orthorhombic TlK₃F₄ [Fmm2]; r2SCAN, averaged at 300 K; average hole effective mass: 0.85 mₑ
Cr2TcO6 [P42/mnm]; r2SCAN+U; volumetric mass density: 5.43 g/cm³; signed distance to the hull of all other phases (positive above): -29 meV per atom; DOS at the Fermi level: 0.16 per eV per atom
cubic AlGa₂Zr [Fm3̄m]; SevenNet-l3i5 (machine-learned potential) (remark: without LO-TO splitting); ω_max(Γ): 149 1/cm
cubic rhodium metal [Fm3̄m]; PBEsol; K_0: 297 GPa; vs observed: bulk modulus 266.5 GPa (300 K)